| Compound | Functional | Remark | Energy per unit area to separate the interface into unrelaxed slabs [J/m²] | Vertical separation d_z at the interface [Å] | WF of the contact [eV] | Shift of the vacuum level caused by the 2D overlayer [eV] |
|---|---|---|---|---|---|---|
| monolayer PdS2 on VSe2 | r2SCAN+rVV10 | - | 0.296 | 3.14 | 5.22 | -0.0552 |
| monolayer WSe2 on Zr(10-10) | r2SCAN+rVV10 | the sheet didn't stay whole | 1.84 | 2.26 | 3.82 | 0.465 |
| Cr(110)/ML MoS₂ | r2SCAN+rVV10 | the sheet didn't stay whole | 2.05 | 2.09 | 5.12 | -0.184 |
| Os(0001)/ML SnS₂ | r2SCAN+rVV10 | the sheet didn't stay whole | 7.068 | 1.716 | 5.406 | 0.294 |
| VTe₂/ML α-In₂Se₃ (octahedral In down) | r2SCAN+rVV10 | - | 0.267 | 3.561 | 4.828 | -0.876 |
| TiN(100)/ML WSSe (Se side down) | r2SCAN+rVV10 | - | 0.554 | 3.14 | 2.86 | 1.44 |
| Re(0001)/ML GaS | r2SCAN+rVV10 | - | 1.10 | 2.36 | 5.09 | -0.797 |
| monolayer ZrNCl on As(01-12) | r2SCAN+rVV10 | - | 0.272 | 3.41 | 4.606 | 0.149 |
| monolayer HfS2 on Sn(101) | r2SCAN+rVV10 | - | 0.379 | 2.922 | 4.379 | 0.749 |
| Mg(0001)/ML MoS₂ | r2SCAN+rVV10 | - | 0.646 | 2.65 | 3.95 | 0.702 |
| PdTe₂/ML α-In₂Se₃ (tetrahedral In down) | r2SCAN+rVV10 | - | 0.292 | 3.102 | 4.783 | 1.219 |
| monolayer ZrNCl on Sc(0001) | r2SCAN+rVV10 | the sheet didn't stay whole | 1.934 | 2.302 | 3.683 | 0.602 |